Simulation summary

[r²SCAN with HSE06 band edges] AgCuAl2O4 (P-6m2, hexagonal), copper vacancy: unpaired electron count at charge 0 = 1, unpaired electron count at charge -1 = 0.00
[r²SCAN+rVV10] Y2ZrS5 (Pnma, orthorhombic): bulk modulus B = 93 GPa
[r²SCAN] BaAgGa (C2/m): ε_2^inter(0.5 eV) = 36, ε_2^inter(0.75 eV) = 45, ε_2^inter(1 eV) = 33, ε_2^inter(1.25 eV) = 20, ε_2^inter(1.5 eV) = 18, ε_2^inter(2 eV) = 13
[r²SCAN+rVV10] In5Se5Cl (P2_1/m, monoclinic): average Bader volume of In = 21.2 Å^3, average Bader volume of Se = 31.1 Å^3, average Bader volume of Cl = 28.2 Å^3
[r²SCAN+rVV10 shifted to the HSE06 gap] C10H12AgN7O3 (P-1, triclinic): lowest photon energy with direct absorption coefficient α_dir ≥ 1 μm⁻¹ = 3.82 eV, calculated E_onset − E_g = 0.03 eV, lowest photon energy with direct absorption coefficient α_dir ≥ 10 μm⁻¹ = 4.45 eV, absorption coefficient at 589 nm from direct transitions = 0.00 per μm, ideal PCE at 0.5 μm absorber thickness (direct transitions only) = 0.2 %
[r²SCAN] Pd2CuAu (Fm-3m): volume per atom = 14.9 Å^3/atom
[r²SCAN+rVV10] Na5H29I2O24 (P-1): average Bader volume of Na = 8.8 Å^3, average Bader volume of H = 1.9 Å^3, average Bader volume of I = 9.0 Å^3, average Bader volume of O = 18.2 Å^3
[r²SCAN+rVV10] BaPdPtBi2 (P2_1/m, monoclinic): Fermi-level DOS including spin-orbit effects = 0.49 per eV per atom
[HSE06] K4Na2Li2TeSe3 (Fmm2, orthorhombic) (remark: doubtful: it includes the strain energy of another functional's geometry): energy relative to the composition-weighted average of K2NaLiTe2 and K2NaLiSe2 in their P-4m2 forms = 9.036 meV/atom
[BEEF-vdW] molybdenum pentafluoride (C2/c, monoclinic) (remark: doubtful: the gap is so narrow that the bands may be crossed or inverted): calculated band gap = 0.04 eV
[r²SCAN] RbLuO2 (R-3m, rhombohedral), (10-11) facet: specific surface energy = 0.78 J m-2
[PBEsol] Hf6NbC4N3 (Cm), neutral C vacancy (site 3 of 4), 42-atom cell: density of states within about 0.4 eV of the Fermi energy = 0.237 states/eV per atom
[r²SCAN] Y5PtSe4 (I4/mmm, tetragonal): Fermi-level DOS including spin-orbit effects = 0.45 per eV per atom
[DSH] Mg6TiO8 (Fm-3m): calculated direct band gap = 7.767 eV
[a dielectric-dependent hybrid + SOC] La0.5Y0.5AlO3/Ba0.5Sr0.5TiO3 heterojunction, coherently strained to (001)-oriented Ba0.5Sr0.5GeO3 (remark: this method failed a lab check: barrier for electrons): conduction band offset (Ba0.5Sr0.5TiO3 relative to La0.5Y0.5AlO3) = -2.785 eV
[r²SCAN] FeRuRhSi (F-43m, cubic): iron 3d density of states at the Fermi energy per eV per iron atom = 1.11, ruthenium 4d density of states at the Fermi energy per eV per ruthenium atom = 0.24, rhodium 4d density of states at the Fermi energy per eV per rhodium atom = 0.47, silicon 3p density of states at the Fermi energy per eV per silicon atom = 0.14
[r²SCAN+rVV10] defect chalcopyrite zinc thiogallate: bulk modulus B = 54 GPa
[RPBE] Ca2Ga3 (Cmcm, orthorhombic), (010) facet: E_ads(H) from RPBE = -0.02 eV
[r²SCAN] HfZrAu2Ga2 (P-6m2, hexagonal) (remark: metallic, and in good metals electrons carry most of the heat): Pugh's ratio B/G = 2.08, longitudinal sound velocity = 4.37 km/s, transverse sound velocity = 2.37 km/s, average speed of sound = 2.64 km/s, T_D = 298 K, minimum lattice thermal conductivity κ_min = 0.73 W/m·K
[r²SCAN+rVV10] non-crystalline InTe4 (remark: a learned potential made the glass; this method failed its lab check; its conductivities tend to be low): thermal conductivity (Allen-Feldman, 100 K) = 0.122 W/m·K, thermal conductivity (Allen-Feldman, 150 K) = 0.126 W/m·K, thermal conductivity (Allen-Feldman, 200 K) = 0.128 W/m·K, thermal conductivity (Allen-Feldman, 250 K) = 0.129 W/m·K, thermal conductivity (Allen-Feldman, 400 K) = 0.130 W/m·K, thermal conductivity (Allen-Feldman, 500 K) = 0.130 W/m·K
[r²SCAN] Ba2Zn2Ga (C2/m, monoclinic): bulk modulus B = 25 GPa
[HSE06] C22H16Cl4CuS18 (P-1, triclinic): calculated minimum vertical gap between the valence and conduction bands = 0.83 eV
[r²SCAN+rVV10 and r²SCAN] chalcopyrite Ga2SbAs (remark: signs depend on the cell's orientation): piezoelectric stress coefficient e14 = 0.23 C/m2, piezoelectric stress coefficient e36 = 0.23 C/m2
[r²SCAN] potassium plumbate (P6_3/mcm, hexagonal), temp. 600 K: 50% thermal conductivity accumulation frequency = 48 cm⁻¹, 90% thermal conductivity accumulation frequency = 141 cm⁻¹